DFT results

r²SCAN run on L12 LaSn3 [Pm-3m] finished: average Bader charge of La = 1.35 e, average Bader charge of Sn = -0.45 e
r2SCAN+rVV10 run on PtCu₂Zn(1 1 1) slab [P4/mmm] finished: workfunction = 5.00 eV
r²SCAN run on LaPt4In6 [I-42m] finished: optical reflectivity R at 450 nm = 57 %, optical reflectivity R at 550 nm = 57 %, optical reflectivity R at 633 nm = 54 %, optical reflectivity R at 650 nm = 53 %
r²SCAN run on PdGa₃Sn [P2₁/m], 119Sn Mössbauer spectrum finished: Sn isomer shift relative to CaSnO₃ or SnO₂ = 2.59 mm/s, quadrupole splitting ΔE_Q of Sn = -0.63 mm/s, main component V_zz of the EFG tensor at Sn = 7.42 ×10²¹ V/m², EFG asymmetry parameter η at the Sn site = 0.37
r²SCAN run on MgSnAsP [I2₁2₁2₁] finished: magnetization M = 0.00 μ_B/atom
perturbation theory (r2SCAN) run on BaGa₂SiSe₆ [P1] finished: ion-clamped dielectric constant passed to AMSET = 6.2
r2SCAN+U run on Eu₂PuMoO₆ [C2/m] finished: atomic volume = 14.2 Å3/atom
r²SCAN run on MgPt₂Cu [I4/mmm] finished: mean atoms-in-molecules (AIM) basin volume for Mg = 4.9 Å3, mean atoms-in-molecules (AIM) basin volume for Pt = 20.6 Å3, mean atoms-in-molecules (AIM) basin volume for Cu = 11.6 Å3
r2SCAN+rVV10 run on C₁₅H₁₄N₂O₆ [P1̄] finished: mean atoms-in-molecules (AIM) basin volume for C = 8.2 Å3, mean atoms-in-molecules (AIM) basin volume for H = 5.4 Å3, mean atoms-in-molecules (AIM) basin volume for O = 16.7 Å3, mean atoms-in-molecules (AIM) basin volume for N = 9.4 Å3
r²SCAN run on Sc2PtB6 [Pbam] finished: atomic volume = 9.8 Å3/atom
r²SCAN run on KNi(CO₃)₂ [R3̄] finished: Curie temperature = 43 K, mean-field critical temperature = 74 K, Θ_CW = 74 K, total magnon bandwidth W_mag = 52 meV
r2SCAN+U run on CoV3(PO4)4 [P1] finished: m(Co) = -2.57 μB
r2SCAN+rVV10 run on Ag3PtBr2Cl6 [C2/m] finished: magnetization M = 0.00 μ_B/atom
r2SCAN with HSE06 band edges run on AgBiSCl₂ [Cmcm], Sn substituting for Bi finished: acceptor level (-1/0) above E_v = 0.01 eV, acceptor level (-1/0) below E_c = 1.95 eV
HSE06 with spin–orbit coupling run on La3WO6(BO3) [P63], electrons finished: thermoelectric power at 600 K and a carrier density of 1e+18 cm⁻³ = -728 μV K⁻¹, thermoelectric power at 600 K and a carrier density of 1e+19 cm⁻³ = -530 μV K⁻¹, thermoelectric power at 600 K and a carrier density of 1e+20 cm⁻³ = -332 μV K⁻¹, thermoelectric power at 600 K and a carrier density of 1e+21 cm⁻³ = -136 μV K⁻¹
r²SCAN run on CePtAl [Pnma] finished: absolute value of the spin moment μ_S at the Ce site (SOC included) = 0.90 μB, total spin magnetic moment with spin-orbit coupling = 1.08 μB per formula unit